Within r2SCAN with spin–orbit coupling, mobile holes (h⁺) in HgCd2SeS2 in Cmc21 (remark: The undoped crystal's own electrons and holes change the coefficient by 10 μV/K or more up to 10¹⁸ per cm³ at 900 K, and the second set's often at heavier doping and lower temperature too. Those values hang on the gap, and on giving electrons and holes the same relaxation time. r2SCAN usually makes a gap too narrow. HSE06 gives these bands a gap of 1.34 eV) is found to have a Seebeck coefficient at 600 K (doping 1e+18 per cm³) of 648 μV/K, a Seebeck coefficient at 600 K (doping 1e+19 per cm³) of 452 μV/K, a Seebeck coefficient at 600 K (doping 1e+20 per cm³) of 262 μV/K and a Seebeck coefficient at 600 K (doping 1e+21 per cm³) of 110 μV/K.

Within r2SCAN+rVV10, AlSe (aluminum monoselenide) in P-6m2 is found to have an elastic constant (C11) of 100 GPa, an elastic constant (C12) of 27.8 GPa, an elastic constant (C13) of 9.4 GPa, an elastic constant (C33) of 32.1 GPa and an elastic constant (C44) of 8.2 GPa.